Calculations on Ga3GdO6 (R3, rhombohedral) (uniaxial strain ε = +1.2% along [0001]) with hybrid DFT (HSE06) yield a maximum local spin moment of 6.912 μ_B, a strain energy E_s of 1.036 meV per atom and a σ_uniaxial (tensile > 0) of 2.578 GPa.
With HISS, we obtain for a neutral Fe-on-Ni antisite (site 1 of 2) in FePdNi6 (P-6m2) (24-atom cell) a maximum local spin moment of 3.355 μ_B.
Calculations on Mo2VSe2Te4 (P3m1, trigonal) with r²SCAN+rVV10 yield a maximum local spin moment of 1.271 μ_B.
Calculations on CeK3As2S8 (P21/c, monoclinic) with MVS yield a maximum local spin moment of 1.097 μ_B.
Calculations on BaIrSiO6 (P312) (+1% uniaxial strain along [11-20]) with HSE03 yield a maximum local spin moment of 1.351 μ_B, a strain energy E_s of 0.735 meV per atom and a σ_uniaxial (tensile > 0) of 1.724 GPa.
With hybrid DFT (HSE06), we obtain for Er2Zr2O7 (C2/m) a maximum local spin moment of 2.955 μ_B.
Calculations on FePb2SbO6 (Fm-3m, cubic) with MS1 (remark: not the ground state; doubtful: the cell isn't fully relaxed) yield a maximum local spin moment of 4.119 μ_B.
With hybrid DFT (HSE06), we obtain for MnRb2Br4 (I4/mmm, tetragonal) (with the lattice vectors of Rb2MnCl4) a maximum local spin moment of 4.509 μ_B.
Calculations on a Cd-for-Cu substitution in CuCoF6 (C2/m, monoclinic) (substituted fraction x = 1/4) with HISS yield a maximum local spin moment of 3.318 μ_B.
Calculations on a neutral F vacancy defect in IrFr3F6 (Fm-3m, cubic) (30 atoms/cell) with EV93 (remark: doubtful: differences from other cells or methods may come from unequal k-meshes, smearings or other settings) yield a maximum local spin moment of 0.705 μ_B.
Calculations on AuCrS2 (R-3m) with DFT (r2SCAN) yield a maximum local spin moment of 2.871 μ_B.
With SCAN+rVV10, we obtain for a Ru-for-Ag substitution in monoclinic silver(I) carbonate (substituted fraction x = 1/12) (remark: doubtful: differences from other cells or methods may come from unequal k-meshes, smearings or other settings) a maximum local spin moment of 2.159 μ_B.